First-principles data

Formula	Symmetry	Theory	Result
CaLi2PaS4	#119	DFT-r2SCAN	cohesion energy 4.81 eV/atom; density 4.01 g/cm^3; E_form (SOC) -1.879 eV/atom
MnNiPd6	#123	DFT-r2SCAN	cohesion energy 4.22 eV/atom; density 10.81 g/cm^3
Cu2Se7U3	#173	DFT-r2SCAN	cohesion energy 4.74 eV/atom; density 8.52 g/cm^3; E_form (SOC) -1.247 eV/atom
F7KYb2	#65	DFT-r2SCAN	cohesion energy 5.01 eV/atom; density 5.29 g/cm^3; E_form (SOC) -3.934 eV/atom
I2S2V	#2	r2SCAN+rVV10	cohesion energy 3.40 eV/atom; density 4.44 g/cm^3; E_form (SOC) -0.595 eV/atom
Cl3FPu2	#12	r2SCAN+rVV10	cohesion energy 4.66 eV/atom; density 6.89 g/cm^3; E_form (SOC) -2.535 eV/atom
NpO4Pa	#166	DFT-r2SCAN	cohesion energy 7.55 eV/atom; density 10.75 g/cm^3; E_form (SOC) -3.830 eV/atom
AgH2I3	P-1	r2SCAN+rVV10	cohesion energy 2.09 eV/atom; density 4.73 g/cm^3; E_form (SOC) -0.045 eV/atom
Cs3NpSc2Te6	#12	r2SCAN+rVV10	cohesion energy 4.02 eV/atom; density 5.53 g/cm^3; E_form (SOC) -1.437 eV/atom
Ca2SnSr	#63	DFT-r2SCAN	cohesion energy 2.82 eV/atom; density 3.10 g/cm^3; E_form (SOC) -0.519 eV/atom
CsKH2O2	P1	AFQMC	cohesion energy 3.401 eV/atom
AuKNpTe3	#63	r2SCAN+rVV10	cohesion energy 3.84 eV/atom; density 7.44 g/cm^3; E_form (SOC) -0.963 eV/atom
BaCa2Sr3	#123	DFT-r2SCAN	cohesion energy 1.90 eV/atom; density 2.50 g/cm^3
Ba5Sr2	#166	DFT-r2SCAN	cohesion energy 1.98 eV/atom; density 3.26 g/cm^3
CsF6NaRu	#149	DFT-r2SCAN	cohesion energy 4.02 eV/atom; density 3.42 g/cm^3
Ag6Ba12Ga	#204	DFT-r2SCAN	cohesion energy 2.52 eV/atom; density 4.95 g/cm^3